Within r²SCAN+rVV10 shifted to the HSE06 gap, C$_{10}$H$_{10}$Cl$_6$N$_2$O$_2$U (P-1) is found to have a long-wavelength refractive index of 1.73, a high-frequency relative permittivity of 3.00, a RI at 589 nm of 1.76, a Δn (long-wavelength limit) of 0.257, a birefringence value (Δn) at λ = 589 nm of 0.280 and a constringence of 31. Mo$_3$Sr$_4$LiO$_{12}$ (Im-3m) was studied in r²SCAN+U shifted to the HSE06 gap, where its long-wavelength refractive index equals 2.37, its high-frequency relative permittivity equals 5.64, its RI at 589 nm equals 2.88, its direct absorption onset at α = 1 μm⁻¹ equals 2.29 eV, its calculated absorption edge offset above E$_g$ equals 0.74 eV and its direct absorption onset at α = 10 μm⁻¹ equals 2.34 eV. K6PuO6 (R-3) was studied in r²SCAN shifted to the HSE06 gap, where its long-wavelength refractive index equals 1.76, its high-frequency relative permittivity equals 3.10, its RI at 589 nm equals 1.81, its Δn (long-wavelength limit) equals 0.008, its birefringence value (Δn) at λ = 589 nm equals 0.014 and its constringence equals 20. Within r²SCAN shifted to the HSE06 gap, ScCuF$_5$ (C2/c) is found to have a long-wavelength refractive index of 1.49, a high-frequency relative permittivity of 2.23, a RI at 589 nm of 1.50, a Δn (long-wavelength limit) of 0.046, a birefringence value (Δn) at λ = 589 nm of 0.050 and a constringence of 73. Within r²SCAN+rVV10 shifted to the HSE06 gap, C11H11NO3S2 (P-1) is found to have a long-wavelength refractive index of 1.94, a high-frequency relative permittivity of 3.76, a RI at 589 nm of 2.11, a Δn (long-wavelength limit) of 0.577, a birefringence value (Δn) at λ = 589 nm of 0.874 and a direct absorption onset at α = 1 μm⁻¹ of 2.57 eV. FeBiIO$_6$ (P-31c) was studied in r²SCAN shifted to the HSE06 gap, where its long-wavelength refractive index equals 2.82, its high-frequency relative permittivity equals 7.98, its RI at 589 nm equals 1.52, its Δn (long-wavelength limit) equals 0.466, its birefringence value (Δn) at λ = 589 nm equals 1.317 and its direct absorption onset at α = 1 μm⁻¹ equals 1.40 eV. Within r²SCAN shifted to the HSE06 gap, K3Lu(PO4)2 (P2_1/m, #11) is found to have a long-wavelength refractive index of 1.62, a high-frequency relative permittivity of 2.63, a RI at 589 nm of 1.63, a Δn (long-wavelength limit) of 0.015, a birefringence value (Δn) at λ = 589 nm of 0.016 and a constringence of 72. Cu$_2$CsF$_5$ (P2$_1$/c) was studied in r²SCAN shifted to the HSE06 gap, where its long-wavelength refractive index equals 1.56, its high-frequency relative permittivity equals 2.43, its RI at 589 nm equals 1.58, its Δn (long-wavelength limit) equals 0.097, its birefringence value (Δn) at λ = 589 nm equals 0.112 and its constringence equals 37. CsNaPb2Cl6 (R3) was studied in r²SCAN shifted to the HSE06 gap + spin-orbit coupling, where its long-wavelength refractive index equals 1.93, its high-frequency relative permittivity equals 3.71, its RI at 589 nm equals 2.03, its Δn (long-wavelength limit) equals 0.007, its birefringence value (Δn) at λ = 589 nm equals 0.013 and its constringence equals 10. Within r²SCAN shifted to the HSE06 gap, K2ThO3 (C2/m) is found to have a long-wavelength refractive index of 1.78, a high-frequency relative permittivity of 3.16, a RI at 589 nm of 1.80, a Δn (long-wavelength limit) of 0.054, a birefringence value (Δn) at λ = 589 nm of 0.058 and a constringence of 42. TlLu(CO3)2 (C2/c) was studied in r²SCAN shifted to the HSE06 gap, where its long-wavelength refractive index equals 1.78, its high-frequency relative permittivity equals 3.18, its RI at 589 nm equals 1.81, its Δn (long-wavelength limit) equals 0.142, its birefringence value (Δn) at λ = 589 nm equals 0.150 and its constringence equals 41. VO$_9$H$_4$P$_2$ (P4/ncc) was studied in r²SCAN+U shifted to the HSE06 gap, where its long-wavelength refractive index equals 1.67, its high-frequency relative permittivity equals 2.77, its RI at 589 nm equals 1.68, its Δn (long-wavelength limit) equals 0.108, its birefringence value (Δn) at λ = 589 nm equals 0.119 and its constringence equals 51. Within r²SCAN shifted to the HSE06 gap + spin-orbit coupling, SbTeAt (C2/m) is found to have a long-wavelength refractive index of 4.30, a high-frequency relative permittivity of 18.5, a RI at 589 nm of 4.27, a Δn (long-wavelength limit) of 1.344, a birefringence value (Δn) at λ = 589 nm of 1.074 and a direct absorption onset at α = 1 μm⁻¹ of 0.54 eV. K2Tl2PbCl6 (C2/m) was studied in r²SCAN+rVV10 shifted to the HSE06 gap, where its long-wavelength refractive index equals 1.85, its high-frequency relative permittivity equals 3.43, its RI at 589 nm equals 1.91, its Δn (long-wavelength limit) equals 0.038, its birefringence value (Δn) at λ = 589 nm equals 0.051 and its constringence equals 21. CuAgCl$_4$ (C2/c) was studied in r²SCAN+rVV10 shifted to the HSE06 gap, where its long-wavelength refractive index equals 2.64, its high-frequency relative permittivity equals 6.97, its Δn (long-wavelength limit) equals 1.747, its birefringence value (Δn) at λ = 589 nm equals 1.903 and its direct absorption onset at α = 1 μm⁻¹ equals 1.60 eV. Within r²SCAN+rVV10 shifted to the HSE06 gap, Sr4EuCl10 (I4/mmm) is found to have a long-wavelength refractive index of 1.66, a high-frequency relative permittivity of 2.76, a RI at 589 nm of 1.68, a Δn (long-wavelength limit) of 0.001, a birefringence value (Δn) at λ = 589 nm of 0.001 and a constringence of 52.